DFT results

Formula, Space group, Case, Method, Remark, Result
Ca1 O4 Rh2, "Pnma, No. 62", -, hybrid DFT (HSE06), -, calculated E_g^dir 2.77 eV; calculated band gap with SOC 2.76 eV
Ba4 Bi4 In1, "P4₂/nmc, No. 137", -, r2SCAN+rVV10, -, Ba 5p orbital occupancy per atom 6.0; occupied Ba 5p band center relative to the Fermi level -13.41 eV; In 5s orbital occupancy per atom 1.2; occupied In 5s band center relative to the Fermi level -5.59 eV; In 5p orbital occupancy per atom 2.1; Bi 6s orbital occupancy per atom 1.8
gamma-lithium thiophosphate, -, at 300 K, DFT (r2SCAN), -, upper cut-off frequency enclosing 50% of the integrated spectral thermal conductivity κ(ω) for 100 nm grains 61 cm^-1; upper cut-off frequency enclosing 90% of the integrated spectral thermal conductivity κ(ω) for 100 nm grains 143 cm^-1
La3 Rh8 Sr1, "R3m, No. 160", -, DFT (r2SCAN), -, optical absorption per unit volume of a small spherical particle in water between 400 and 700 nm 15 μm²/μm³; optical absorption per unit volume of a small spherical particle in water between 700 and 1350 nm 3.2 μm²/μm³
B1 Cd1 Cl2 Cs1 O3 Zn1, "R3, No. 146", at 1 GPa, hybrid DFT (HSE06), -, calculated minimum direct band gap 5.420 eV
Au1 P1 S4, "P-1, No. 2", -, hybrid DFT (HSE06), -, optical permittivity ε_opt 5.22; index of refraction 2.28; optical birefringence 0.912; reflectance in the transparent region below the gap 0.153; electronic part of the polarisability (α_el) 21.4 Å³ per formula unit
GaN covered by Hf₀.₆Ga₀.₄O₁.₈, -, -, r2SCAN with hybrid band edges, a learned potential made the glass, ΔE_v (barrier for holes from GaN into Hf₀.₆Ga₀.₄O₁.₈) 1.135 eV
C2 Hf4 Pd1, "Cmcm, No. 63", -, DFT (r2SCAN), -, plasma energy 3.35 eV; root-mean-square Fermi velocity 4.10 ×10⁵ m/s; bulk resistivity × electron mean free path 18.9 ×10⁻¹⁶ Ω m²; minimum plasma frequency 1.79 eV; maximum Drude plasma frequency 4.89 eV; ρ_0λ along the best axis 9.46 ×10⁻¹⁶ Ω m²